{"compound": "SbS2", "space_group": "C2/m, no. 12", "system": "freestanding sheet, 1-layer", "method": "r²SCAN+D3(BJ)", "surface ionization potential (IP) [eV]": 5.00}
{"compound": "C10H12MnN2O6", "space_group": "C2/c, no. 15", "system": "(1 1 0) surface, outermost layer H (out of NH2), subsurface H (out of CH), H (out of OH), C (out of C2H), C, H, H, CH (out of C2H), O (out of OH), C (out of CH), NH (out of NH2) and CO, from the bulk band edges", "method": "r²SCAN+rVV10", "surface ionization potential (IP) [eV]": 4.13}
{"compound": "Y2GeCl2", "space_group": "P-3m1, no. 164", "system": "freestanding sheet, layer count 2", "method": "r²SCAN+rVV10", "surface ionization potential (IP) [eV]": 4.41}
{"compound": "CsFeCl4", "space_group": "Pnma, no. 62", "system": "(0 0 1) surface, outermost layer Cl, subsurface Cl and CsCl2, from the bulk band edges", "method": "r²SCAN+U+rVV10", "surface ionization potential (IP) [eV]": 7.92}
{"compound": "CaMg5As4", "space_group": "P-3m1, no. 164", "system": "(10-10) surface, outermost layer a half layer of Mg2As2, subsurface a half layer of Mg2As2 and CaMg, from the bulk band edges", "method": "HSE06", "surface ionization potential (IP) [eV]": 5.25}
{"compound": "K2Si2B6O", "space_group": "R-3m", "system": "(0001) surface", "method": "r2SCAN", "surface ionization potential (IP) [eV]": 2.92}
{"compound": "MgSbF5", "space_group": "P21/c, no. 14", "system": "(0 1 0) surface", "method": "r2SCAN", "surface ionization potential (IP) [eV]": 5.89}
{"compound": "NdTiO3", "space_group": "Pnma, no. 62", "system": "(1 0 0) surface, outermost layer 2 O, subsurface Nd, from the bulk band edges", "method": "r²SCAN+U", "remark": "4f levels left out", "surface ionization potential (IP) [eV]": 3.32}
{"compound": "LuMoO4", "space_group": "C2/c, no. 15", "system": "(0 1 0) surface, outermost layer 2 O, subsurface Lu, from the bulk band edges", "method": "HSE06", "surface ionization potential (IP) [eV]": 6.18}
{"compound": "Rb2LiVCl6", "space_group": "C2/m, no. 12", "system": "(3 1 -1) surface, outermost layer 2 Cl, subsurface Rb2LiVCl2, from the bulk band edges", "method": "HSE06", "surface ionization potential (IP) [eV]": 7.55}
{"compound": "Cu2ScO4", "space_group": "I41/a, no. 88", "system": "(2 1 1) surface, outermost layer Cu, subsurface O, from the bulk band edges", "method": "r2SCAN", "surface ionization potential (IP) [eV]": 5.09}
{"compound": "Ca2AgAuAs2", "system": "(11-20) film, about 9 Å thick, with Li for the outermost Ag", "method": "PBEsol", "ionization potential (IP) [eV]": 3.79}
{"compound": "KCO2H", "space_group": "Cmcm, no. 63", "system": "(1 0 0) surface, t_film = 11.7 Å", "method": "r2SCAN", "surface ionization potential (IP) [eV]": 7.12}
{"compound": "Li4PbO4", "space_group": "Cmcm, no. 63", "system": "(1 1 2) surface, outermost layer Li, subsurface 2 O, from the bulk band edges", "method": "HSE06", "surface ionization potential (IP) [eV]": 6.95}
{"compound": "Ba3Lu2O6", "space_group": "I4/mmm", "system": "(103) surface, ending in Ba over 2 O, from the bulk band edges", "method": "r2SCAN", "surface ionization potential (IP) [eV]": 3.32}
{"compound": "YCuSTe", "space_group": "P21/c, no. 14", "system": "(0 1 0) surface, t_film = 11.0 Å", "method": "r2SCAN", "surface ionization potential (IP) [eV]": 5.29}
{"compound": "Cs3(HSeO4)(SeO4)", "space_group": "P21/m", "system": "(100) surface, ending in 2 Cs over 2 O, from the bulk band edges", "method": "r2SCAN", "surface ionization potential (IP) [eV]": 5.92}
{"compound": "InI3", "system": "sheet", "method": "HLE17", "ionization potential (IP) [eV]": 7.93}
{"compound": "La7GdO12", "space_group": "I212121, no. 24", "system": "(1 0 1) surface, outermost layer LaO2, subsurface La3O3, from the bulk band edges", "method": "r2SCAN", "surface ionization potential (IP) [eV]": 4.46}
{"compound": "BeGeB2N4", "space_group": "I-42m, no. 121", "system": "(1 0 2) surface", "method": "r2SCAN", "surface ionization potential (IP) [eV]": 5.58}
{"compound": "LuCu2O4", "space_group": "I41/a, no. 88", "system": "(2 1 1) surface, outermost layer Cu, subsurface O, from the bulk band edges", "method": "HSE06", "surface ionization potential (IP) [eV]": 5.15}